Task: estimate the r2SCAN+U result for tetragonal YMg<sub>30</sub>CoO<sub>32</sub> (#123).
Answer: E above hull 50 meV atom⁻¹ and volumetric mass density 3.78 g cm⁻³

Q: What does r2SCAN+rVV10 give for orthorhombic KAgUTe<sub>3</sub> (#63)?
A: The E above hull is 0.0 meV atom⁻¹, the cohesive energy of the solid is 3.87 eV/atom, the volumetric mass density is 6.53 g cm⁻³ and the formation enthalpy with spin-orbit coupling is -0.935 eV/atom.

Task: estimate the r2SCAN+rVV10 result for monoclinic Rb<sub>2</sub>KBi<sub>2</sub> (#15).
Answer: E above hull 44 meV atom⁻¹, cohesive energy of the solid 1.99 eV/atom, volumetric mass density 4.75 g cm⁻³ and formation enthalpy with spin-orbit coupling -0.501 eV/atom

Q: What does r²SCAN give for monoclinic Na<sub>3</sub>Li<sub>2</sub>AgCl<sub>6</sub> (#12)?
A: The E above hull is 17 meV atom⁻¹, the cohesive energy of the solid is 3.25 eV/atom and the volumetric mass density is 2.75 g cm⁻³.

Task: estimate the r2SCAN+U+rVV10 result for C12H20CoN2O12 (P-1).
Answer: E above hull 198 meV atom⁻¹ and volumetric mass density 1.82 g cm⁻³

Task: estimate the r²SCAN result for monoclinic La<sub>2</sub>O<sub>2</sub>(O<sub>2</sub>) (#12).
Answer: E above hull 37 meV atom⁻¹, cohesive energy of the solid 6.31 eV/atom and volumetric mass density 6.23 g cm⁻³

Task: estimate the r²SCAN result for Rb3Tl3ZnF8 (R-3m).
Answer: E above hull 71 meV atom⁻¹, cohesive energy of the solid 3.53 eV/atom, volumetric mass density 5.56 g cm⁻³ and formation enthalpy with spin-orbit coupling -2.360 eV/atom

Q: What does r2SCAN+rVV10 give for monoclinic C<sub>4</sub>H<sub>2</sub>Cl<sub>2</sub>N<sub>4</sub>O<sub>2</sub> (#15)?
A: The E above hull is 369 meV atom⁻¹, the cohesive energy of the solid is 4.63 eV/atom and the volumetric mass density is 1.95 g cm⁻³.

Task: estimate the r2SCAN+rVV10 result for orthorhombic C<sub>8</sub>H<sub>4</sub>N<sub>2</sub> (#31).
Answer: E above hull 322 meV atom⁻¹, cohesive energy of the solid 5.58 eV/atom and volumetric mass density 1.34 g cm⁻³

Task: estimate the r2SCAN+U result for Br2Cl4Cs2U (I4/mmm).
Answer: E above hull 3 meV atom⁻¹ and volumetric mass density 4.10 g cm⁻³

Q: What does r²SCAN give for monoclinic KPd(SO<sub>4</sub>)<sub>2</sub> (#12)?
A: The E above hull is 0.0 meV atom⁻¹, the cohesive energy of the solid is 4.17 eV/atom and the volumetric mass density is 3.30 g cm⁻³.

Task: estimate the r2SCAN+rVV10 result for BH3Se (Pmc21).
Answer: E above hull 0.0 meV atom⁻¹, cohesive energy of the solid 3.30 eV/atom and volumetric mass density 2.58 g cm⁻³

Q: What does r2SCAN+U give for K2Nb3O12Pu (R-3m)?
A: The E above hull is 110 meV atom⁻¹ and the volumetric mass density is 4.50 g cm⁻³.

Task: estimate the r²SCAN result for rhombohedral Na<sub>3</sub>Sc<sub>2</sub>(BO<sub>3</sub>)<sub>3</sub> (#167).
Answer: E above hull 4 meV atom⁻¹, cohesive energy of the solid 6.11 eV/atom and volumetric mass density 2.62 g cm⁻³

Task: estimate the r2SCAN+U+rVV10 result for monoclinic MnAuCl<sub>4</sub> (#15).
Answer: E above hull 155 meV atom⁻¹, volumetric mass density 3.86 g cm⁻³ and formation enthalpy with spin-orbit coupling -0.828 eV/atom

Q: What does r2SCAN+U+rVV10 give for KAgFeCl5 (C2/c)?
A: The E above hull is 35 meV atom⁻¹ and the volumetric mass density is 2.90 g cm⁻³.